Task: estimate the r²SCAN result for ZrTiC2 in R-3m.
Answer: EFG V_zz (Zr) 0.73 ×10²¹ V/m², asymmetry parameter of the electric field gradient at Zr 0.00, absolute value of the nuclear quadrupole coupling constant of zirconium 3.09 MHz, Zr NQR frequency ν_NQR (highest line) 0.927 MHz, EFG V_zz (Ti) -0.37 ×10²¹ V/m² and asymmetry parameter of the electric field gradient at Ti 0.00

Q: What does r²SCAN give for ABW-type CsAlSiO4?
A: The EFG V_zz (Cs) is 3.12 ×10²¹ V/m², the asymmetry parameter of the electric field gradient at Cs is 0.54, the absolute value of the nuclear quadrupole coupling constant of cesium is 0.259 MHz, the Cs NQR frequency ν_NQR (highest line) is 0.054 MHz, the EFG V_zz (Al) is 0.22 ×10²¹ V/m² and the asymmetry parameter of the electric field gradient at Al is 0.37.

Q: What does r²SCAN give for TiV2Ga in Cmcm?
A: The EFG V_zz (Ti) is 3.03 ×10²¹ V/m², the asymmetry parameter of the electric field gradient at Ti is 0.36, the absolute value of the nuclear quadrupole coupling constant of titanium is 18.1 MHz, the Ti NQR frequency ν_NQR (highest line) is 3.83 MHz, the EFG V_zz (Ga) is 7.39 ×10²¹ V/m² and the asymmetry parameter of the electric field gradient at Ga is 0.01.

Q: What does r²SCAN give for Sr2NiScPO3 in P4/nmm, #129?
A: The EFG V_zz (Ni) is 0.95 ×10²¹ V/m², the asymmetry parameter of the electric field gradient at Ni is 0.00, the absolute value of the nuclear quadrupole coupling constant of nickel is 3.73 MHz, the Ni NQR frequency ν_NQR (highest line) is 1.86 MHz, the EFG V_zz (Sc) is 6.42 ×10²¹ V/m² and the asymmetry parameter of the electric field gradient at Sc is 0.00.

Q: What does r²SCAN+rVV10 give for Sr3AuSn3Bi2 in P-62m, #189?
A: The EFG V_zz (Sr) is 0.80 ×10²¹ V/m², the asymmetry parameter of the electric field gradient at Sr is 0.40, the absolute value of the nuclear quadrupole coupling constant of strontium is 5.87 MHz, the Sr NQR frequency ν_NQR (highest line) is 0.966 MHz, the EFG V_zz (Sn) is 10.4 ×10²¹ V/m² and the asymmetry parameter of the electric field gradient at Sn is 0.58.

Task: estimate the r²SCAN result for Y2Sn3Sb in I41/amd, #141.
Answer: EFG V_zz (Y) -0.50 ×10²¹ V/m², asymmetry parameter of the electric field gradient at Y 1, EFG V_zz (Sb) -23.4 ×10²¹ V/m², asymmetry parameter of the electric field gradient at Sb 0.00, absolute value of the nuclear quadrupole coupling constant of antimony 308 MHz and Sb NQR frequency ν_NQR (highest line) 92.3 MHz

Q: What does r²SCAN give for CoRh2Pt9 in P4/mmm?
A: The EFG V_zz (Co) is -2.32 ×10²¹ V/m², the asymmetry parameter of the electric field gradient at Co is 0.00, the absolute value of the nuclear quadrupole coupling constant of cobalt is 23.6 MHz and the Co NQR frequency ν_NQR (highest line) is 5.06 MHz.

Task: estimate the r²SCAN result for Sr2Rh4Bi3Sb in P-4m2, #115.
Answer: EFG V_zz (Sr) -0.22 ×10²¹ V/m², asymmetry parameter of the electric field gradient at Sr 0.21, absolute value of the nuclear quadrupole coupling constant of strontium 1.65 MHz, Sr NQR frequency ν_NQR (highest line) 0.274 MHz, EFG V_zz (Sb) -15.6 ×10²¹ V/m² and asymmetry parameter of the electric field gradient at Sb 0.00

Q: What does r²SCAN give for RbTl2GaF6 in P21/c, #14?
A: The EFG V_zz (Ga) is 1.17 ×10²¹ V/m², the asymmetry parameter of the electric field gradient at Ga is 0.83, the absolute value of the nuclear quadrupole coupling constant of gallium is 4.84 MHz and the Ga NQR frequency ν_NQR (highest line) is 2.68 MHz.

Q: What does r²SCAN give for Ta2Pd3Pt4 in C2/m, #12?
A: The EFG V_zz (Ta) is 7.48 ×10²¹ V/m², the asymmetry parameter of the electric field gradient at Ta is 1, the absolute value of the nuclear quadrupole coupling constant of tantalum is 573 MHz and the Ta NQR frequency ν_NQR (highest line) is 110 MHz.

Task: estimate the r²SCAN result for Y2PtGa in P21/m, #11.
Answer: EFG V_zz (Ga) 6.05 ×10²¹ V/m², asymmetry parameter of the electric field gradient at Ga 0.58, absolute value of the nuclear quadrupole coupling constant of gallium 25.0 MHz and Ga NQR frequency ν_NQR (highest line) 13.2 MHz

Q: What does r²SCAN+U give for BaCaCoO4 in P21/m, #11?
A: The EFG V_zz (Ba) is -14.0 ×10²¹ V/m², the asymmetry parameter of the electric field gradient at Ba is 0.17, the absolute value of the nuclear quadrupole coupling constant of barium is 79.8 MHz, the Ba NQR frequency ν_NQR (highest line) is 40.1 MHz, the EFG V_zz (Ca) is -2.30 ×10²¹ V/m² and the asymmetry parameter of the electric field gradient at Ca is 0.82.

Task: estimate the r²SCAN result for Y2Ni4CuP3 in P-4m2, #115.
Answer: EFG V_zz (Y) -1.79 ×10²¹ V/m², asymmetry parameter of the electric field gradient at Y 0.29, EFG V_zz (Cu) 1.51 ×10²¹ V/m², asymmetry parameter of the electric field gradient at Cu 0.00, absolute value of the nuclear quadrupole coupling constant of copper 8.01 MHz and Cu NQR frequency ν_NQR (highest line) 4.01 MHz

Q: What does r²SCAN give for Ba3InGa2O8 in C2/m, #12?
A: The EFG V_zz (In) is 4.49 ×10²¹ V/m², the asymmetry parameter of the electric field gradient at In is 0.89, the absolute value of the nuclear quadrupole coupling constant of indium is 83.8 MHz, the In NQR frequency ν_NQR (highest line) is 13.0 MHz, the EFG V_zz (Ga) is -2.72 ×10²¹ V/m² and the asymmetry parameter of the electric field gradient at Ga is 0.24.

Q: What does r²SCAN give for AcMg2Pt in Cmcm?
A: The EFG V_zz (Ac) is 15.7 ×10²¹ V/m², the asymmetry parameter of the electric field gradient at Ac is 0.47, the EFG V_zz (Mg) is 1.02 ×10²¹ V/m², the asymmetry parameter of the electric field gradient at Mg is 0.76, the absolute value of the nuclear quadrupole coupling constant of magnesium is 4.93 MHz and the Mg NQR frequency ν_NQR (highest line) is 1.36 MHz.

Task: estimate the r²SCAN+U result for HgCo(CO3)2 in R-3.
Answer: EFG V_zz (O) -11.8 ×10²¹ V/m², asymmetry parameter of the electric field gradient at O 0.98, absolute value of the nuclear quadrupole coupling constant of oxygen 7.30 MHz and O NQR frequency ν_NQR (highest line) 1.94 MHz